Simulation summary

formula  symmetry  theory  result
NpB2  P6/mmm  DFT (r2SCAN)  unsigned on-site spin magnetic moment (Np, w/ SOC) 2.37 Bohr magnetons; net spin magnetisation including spin-orbit coupling 2.62 μB per formula unit
NiPd4Au2  Cmmm  DFT (r2SCAN)  unsigned on-site spin magnetic moment (Ni, w/ SOC) 1.12 Bohr magnetons
NaLaCoWO6  P2_1  r2SCAN+U  unsigned on-site spin magnetic moment (Co, w/ SOC) 2.60 Bohr magnetons
HfFe4Ge6  I-42m  DFT (r2SCAN)  unsigned on-site spin magnetic moment (Fe, w/ SOC) 0.94 Bohr magnetons
α-KGdW  -  DFT (r2SCAN)  unsigned on-site spin magnetic moment (Gd, w/ SOC) 6.84 Bohr magnetons
MnCoNiSb  F-43m  DFT (r2SCAN)  unsigned on-site spin magnetic moment (Mn, w/ SOC) 3.82 Bohr magnetons; unsigned on-site spin magnetic moment (Co, w/ SOC) 1.60 Bohr magnetons; unsigned on-site spin magnetic moment (Ni, w/ SOC) 0.55 Bohr magnetons; net spin magnetisation including spin-orbit coupling 6.02 μB per formula unit
MnAuZn6  P4/mmm  DFT (r2SCAN)  unsigned on-site spin magnetic moment (Mn, w/ SOC) 3.58 Bohr magnetons; net spin magnetisation including spin-orbit coupling 3.50 μB per formula unit
Ba3IrO6  P4/mnc  DFT (r2SCAN)  unsigned on-site spin magnetic moment (Ir, w/ SOC) 1.12 Bohr magnetons; unsigned on-site spin magnetic moment (O, w/ SOC) 0.15 Bohr magnetons
RbPuRuO6  Imma  DFT (r2SCAN)  unsigned on-site spin magnetic moment (Pu, w/ SOC) 1.89 Bohr magnetons; unsigned on-site spin magnetic moment (Ru, w/ SOC) 1.16 Bohr magnetons; net spin magnetisation including spin-orbit coupling 1.91 μB per formula unit
TiCoPt2  P4/mmm  DFT (r2SCAN)  unsigned on-site spin magnetic moment (Co, w/ SOC) 1.73 Bohr magnetons
Mn3Pd3Pt2  Cmmm  DFT (r2SCAN)  unsigned on-site spin magnetic moment (Mn, w/ SOC) 4.08 Bohr magnetons; net spin magnetisation including spin-orbit coupling 4.26 μB per formula unit
RhPt5  P4/mmm  DFT (r2SCAN)  unsigned on-site spin magnetic moment (Rh, w/ SOC) 0.79 Bohr magnetons
Hg3VS2F6  C2/m  r2SCAN+U+rVV10  unsigned on-site spin magnetic moment (V, w/ SOC) 0.77 Bohr magnetons; net spin magnetisation including spin-orbit coupling 1.00 μB per formula unit
BaFeIrAs2  I-4m2  DFT (r2SCAN)  unsigned on-site spin magnetic moment (Fe, w/ SOC) 2.86 Bohr magnetons
GdPt  Pnma  DFT (r2SCAN)  unsigned on-site spin magnetic moment (Gd, w/ SOC) 7.04 Bohr magnetons; net spin magnetisation including spin-orbit coupling 7.20 μB per formula unit
LiLaPu2N4  Cmcm  DFT (r2SCAN)  unsigned on-site spin magnetic moment (Pu, w/ SOC) 3.40 Bohr magnetons